cubic HfC(100) contact on rhombohedral CaPdF6(11-20) by r2SCAN+rVV10 with HSE06 band edges (remark: this method failed a lab check: a barrier's change between two metals on one substrate) => electron barrier 0.63 eV, hole barrier 3.81 eV
AlTi3Zr2 in R-3m by r²SCAN => density of states within about 0.2 eV of the Fermi level 1.641 states/eV per atom, Drude plasma energy (mean over directions) 2.857 eV, Drude plasma energy (in the basal plane) 2.690 eV, resistivity times mean free path, ρλ (mean over directions) 13.20 10⁻¹⁶ Ω m², resistivity times mean free path, ρλ (in the basal plane) 14.59 10⁻¹⁶ Ω m²
MgZn2TeO6 in C2/c, at 300 K by r²SCAN => median free path (heat carriers) 120 nm, median speed (heat carriers) 3.3 km/s, median lifetime (heat carriers) 31 ps
MnNiCa2O6 in P312 by r2SCAN+U => elastic constant (C11) 173 GPa, elastic constant (C12) 86.1 GPa, elastic constant (C13) 62.0 GPa, elastic constant (C33) 323 GPa, elastic constant (C44) 56.3 GPa, elastic constant (C15) 0.9 GPa
La6RhPd3 in P21/c by r²SCAN => plasma frequency 1.64 eV, rms Fermi velocity 1.87 ×10⁵ m/s, resistivity times mean free path 37.4 ×10⁻¹⁶ Ω m², lowest plasma frequency 1.50 eV, highest plasma frequency 1.81 eV, resistivity times mean free path along best axis 34.2 ×10⁻¹⁶ Ω m²
Ni2Zr3Hf in P4mm by r²SCAN => net moment 0.00 μB/atom
AuCuCs2I6 in I4/mmm by r2SCAN+rVV10 shifted to the HSE06 gap => calculated onset above band gap 0.03 eV, onset of direct absorption at 10 per μm 1.11 eV, direct absorption at 589 nm 36 per μm, efficiency of an ideal solar cell 0.5 μm thick by direct absorption 31.0 %
Mn3CoAl4 in P4/mmm, (001) surface, ending in Al over Co by r²SCAN => work function 3.32 eV
FeMn2Sr3O9 in P-3m1, 600 K by r2SCAN+U => median free path (heat carriers) 6.7 nm, median speed (heat carriers) 3.5 km/s, median lifetime (heat carriers) 2.2 ps
α-GaN, N 1s core level, reference: TiN, in space group 225 by r²SCAN => binding energy from the valence band top 395.70 eV, binding energy shift -1.47 eV, initial state part of the shift -2.37 eV, screening part of the shift 0.90 eV
SrBaTe2 in R-3m, +3% [11-20] uniaxial strain by GGA-PBEsol => lowest optical phonon at the zone centre (negative if imaginary) 77.75 cm⁻¹, mean electronic relative permittivity 6.236, long-wavelength refractive index (mean over directions) 2.497
AlInZnSe4 in I-4 by r2SCAN+rVV10 => rms displacement along one axis at 0 K (Zn) 0.049 Å, rms displacement along one axis at 0 K (In) 0.041 Å, rms displacement along one axis at 0 K (Al) 0.053 Å, rms displacement along one axis at 0 K (Se) 0.044 Å
CdP2 in I4_122 by r2SCAN + spin-orbit coupling (remark: The undoped crystal's own electrons and holes change the coefficient by 10 μV/K or more up to 10¹⁸ per cm³ at 900 K, and the second set's often at heavier doping and lower temperature too. Those values hang on the gap, and on giving electrons and holes the same relaxation time. r2SCAN usually makes a gap too narrow. HSE06 gives these bands a gap of 1.36 eV) => undoped Seebeck coefficient (a, 600 K) 203 μV/K, undoped Seebeck coefficient (a, 900 K) 129 μV/K, undoped Seebeck coefficient (c, 600 K) -450 μV/K, undoped Seebeck coefficient (c, 900 K) -319 μV/K
Pd4SrP6 in C2/c by r2SCAN shifted to the HSE06 gap => calculated onset above band gap 0.17 eV, onset of direct absorption at 10 per μm 1.05 eV, direct absorption at 589 nm 41 per μm, efficiency of an ideal solar cell 0.5 μm thick by direct absorption 6.2 %
In4CdSb4Se in R3m, (11-23) surface by r²SCAN => surface energy 0.51 J/m2
amorphous 52.7Ta2O5·47.3ZrO2 by r2SCAN+rVV10 (remark: a learned potential made the glass) => harmonic heat capacity (100 K) 0.137 J/(g K), harmonic heat capacity (150 K) 0.204 J/(g K), harmonic heat capacity (200 K) 0.256 J/(g K), harmonic heat capacity (250 K) 0.295 J/(g K), harmonic heat capacity (300 K) 0.325 J/(g K), harmonic heat capacity (400 K) 0.363 J/(g K)